Task: estimate the r2SCAN meta-GGA result for vacancy-ordered double perovskite ZrCs₂Br₆.
Answer: volume of the conventional unit cell (36 atoms) 1328 Å³ and volume per atom 36.88 Å³

Task: estimate the PET-OMat-S (machine-learned potential) result for Ni₂CoAu₅ (space group I4/mmm).
Answer: volume of the conventional unit cell 246.5 Å³, number of atoms in the cell 16 and volume per atom 15.41 Å³

Q: What does r2SCAN meta-GGA give for Cu6ZnGa (space group P-6m2)?
A: The volume of the conventional unit cell (8 atoms) is 96.00 Å³ and the volume per atom is 12.00 Å³.

Q: What does rev-vdW-DF2 give for Hg₂STe (space group R3m)?
A: The volume of the conventional unit cell (hexagonal axes) is 380.5 Å³ and the number of formula units Z is 3.

Q: What does r2SCAN+rVV10 give for ordered Sn₀.₁₂₅Si₀.₈₇₅ (space group P-43m)?
A: The volume of the conventional unit cell (8 atoms) is 172.9 Å³.

Task: estimate the r2SCAN meta-GGA result for NpCuTlS₃ (space group Cmcm).
Answer: volume of the conventional unit cell (Z = 4) 574.6 Å³

Q: What does r2SCAN+SOC give for WSi₂C₃ (space group P6₃mc)?
A: The volume of the conventional unit cell (12 atoms) is 134.1 Å³ and the volume per atom is 11.18 Å³.

Task: estimate the r2SCAN meta-GGA result for ScFe₂MgN₃ (space group Cm).
Answer: volume of the conventional unit cell (14 atoms) 157.4 Å³ and volume per atom 11.24 Å³

Task: estimate the r2SCAN meta-GGA result for matlockite-type SrBrF (space group P4/nmm).
Answer: volume of the conventional unit cell 131.8 Å³ and number of formula units Z 2

Q: What does r2SCAN meta-GGA give for Sc2Mg3Al2 (space group Cmmm)?
A: The volume of the conventional unit cell (14 atoms) is 295.4 Å³.

Q: What does r2SCAN meta-GGA give for KAgY2Se4 (space group Imma)?
A: The volume of the conventional unit cell (Z = 4) is 846.7 Å³.

Task: estimate the DFT (PBEsol) result for V5C2 (space group C2/c).
Answer: volume of the conventional unit cell (Z = 4) 290.4 Å³ and volume per atom 10.37 Å³

Q: What does r2SCAN meta-GGA give for Nb₄Ti (space group R-3m)?
A: The volume of the conventional unit cell (hexagonal axes) is 267.4 Å³, the number of formula units Z is 3 and the volume per atom is 17.83 Å³.

Task: estimate the r2SCAN meta-GGA result for SnWSe₄ (space group Imma).
Answer: volume of the conventional unit cell (24 atoms) 629.8 Å³ and volume per atom 26.24 Å³

Task: estimate the r2SCAN+rVV10 result for Sr3PbSeS3 (space group Pm-3m).
Answer: volume of the conventional unit cell (Z = 1) 222.1 Å³

Task: estimate the r2SCAN meta-GGA result for Li2PtGa (space group F-43m).
Answer: volume of the conventional unit cell 217.4 Å³ and number of formula units Z 4